Calculated properties

1. As3PRh4Zr4 in P-43m: TASK hole mass (harmonic mean over directions) 0.302 m_e
2. AsTeY in P4/nmm, at a pressure of 4.5 GPa: vdW-DF2 density of states within about 0.2 eV of the Fermi level 0.359 states/eV per atom
3. Er2O14S2Te2Zn in P-1: DFT (r2SCAN) field gradient Vzz (Zn) -4.86 ×10²¹ V/m², field gradient's asymmetry (Zn) 0.65, quadrupole coupling size (Zn) 14.3 MHz, highest NQR line (Zn) 4.02 MHz, field gradient Vzz (Te) -49.4 ×10²¹ V/m², field gradient's asymmetry (Te) 0.14
4. BiGaO6Ru in P42nm: DFT (r2SCAN) (remark: may be too low, without LO-TO splitting) highest phonon frequency 734 cm-1
5. a-Co-B-W (24 at.% B and 10 at.% W, balance Co): DFT (r2SCAN) (remark: a learned potential made the glass) density 9.916 g/cm³, mean coordination 11.915, mean bond length 2.419 Å, formation energy 0.059 eV/atom
6. K2CoCr4O14·2H2O in P-1: r²SCAN+U and HSE06 highest polar longitudinal frequency 3579 cm-1
7. TiN(001) bonded to Al-terminated 211 MAX-type Nb2AlC(0001): r²SCAN+rVV10 work of separation 1.81 J/m², work of adhesion (at most twice the metal's surface energy) 1.81 J/m², contact angle 89 degrees, spacing 2.11 Å
8. Mn3P in I-4: DFT (r2SCAN) elastic constant (C11) 151 GPa, elastic constant (C12) 57.4 GPa, elastic constant (C13) 31.0 GPa, elastic constant (C33) 158 GPa, elastic constant (C44) 62.8 GPa, elastic constant (C66) 79.0 GPa